Task: estimate the r2SCAN+rVV10 result for tetragonal SnGeN2 (I-42d).
Answer: magnetic moment 0.00 μB per formula unit

Task: estimate the r2SCAN+rVV10 result for monoclinic BiSnF5 (C2/m).
Answer: net magnetic moment 0.00 μB per formula unit

Task: estimate the r2SCAN result for Lu2Fe3Si (P63/mmc).
Answer: net magnetisation per formula unit 0.00 μ_B

Q: What does PBEsol give for AgSc3S4 (Pm-3m)?
A: The total spin moment is 0.00 μB/formula unit.

Task: estimate the HSE06 result for hexagonal EuAuGe (P-6m2) (remark: other calculations of this phase find no net moment).
Answer: net magnetic moment 7.00 μB per formula unit

Task: estimate the r2SCAN result for Na4Li3Se (P4/nmm) (remark: the magnetic order is undecided).
Answer: net magnetisation 0.38 μB per formula unit

Q: What does r2SCAN give for trigonal HfMnZn2 (P-3m1)?
A: The total magnetic moment is 0.00 μB/formula unit.

Task: estimate the r2SCAN+rVV10 result for triclinic MoSe4 (P1).
Answer: net moment per formula unit 0.00 μB

Task: estimate the r2SCAN result for orthorhombic BaPbCu2S4 (Ama2).
Answer: magnetic moment 0.00 μB/formula unit

Q: What does r2SCAN+U give for monoclinic LaAgMgFeO6 (Pc)?
A: The magnetic moment per formula unit is 0.00 μB.

Task: estimate the r2SCAN+rVV10 result for orthorhombic NaAgCrO4 (Cmcm).
Answer: total magnetic moment 0.00 μB per formula unit

Q: What does r2SCAN give for monoclinic Bi5Ga2O12 (C2/m) (remark: the magnetic order is undecided)?
A: The total spin moment is 0.96 μB per formula unit.

Task: estimate the PBE0 result for AlPO4 (Cmcm).
Answer: total magnetic moment 0.00 μB/formula unit

Q: What does PBE give for YbPO4 (I41/amd)?
A: The magnetic moment is 1.00 μB per formula unit.

Q: What does r2SCAN give for Ti2FeCoAl8 (I4/mmm) (remark: another spin order may be lower)?
A: The magnetic moment per formula unit is 0.94 μB.

Q: What does r2SCAN give for BaCaAg (P21/c)?
A: The net magnetic moment is 0.00 μB/formula unit.

Task: estimate the r2SCAN+rVV10 result for monoclinic Na3BP2 (C2/m).
Answer: magnetic moment 0.00 μB per formula unit

Q: What does r2SCAN+U give for cubic YCu3O3 (Im-3)?
A: The magnetic moment is 0.00 μB per formula unit.

Task: estimate the PBE result for triclinic Be2(HSO4)2(SO4) (P1).
Answer: total magnetic moment per formula unit 0.00 μB

Task: estimate the r2SCAN result for tetragonal Zr5Zn2 (I4/mmm).
Answer: total magnetic moment 0.00 μB per formula unit

Q: What does r2SCAN give for monoclinic Ba3ZnNb32O56 (Pm)?
A: The total spin moment is 0.00 μB/formula unit.

Q: What does r2SCAN give for tetragonal Mg2Ir5AlB2 (P4/mbm)?
A: The total spin moment per formula unit is 0.00 μB.

Q: What does r2SCAN+rVV10 give for BaNd2S4 (Pnma) (remark: 4f moments left out)?
A: The net moment per formula unit is 0.00 μB.

Q: What does r2SCAN give for tetragonal Y2TiPt4Si3 (P-4m2)?
A: The total magnetic moment is 0.00 μB/formula unit.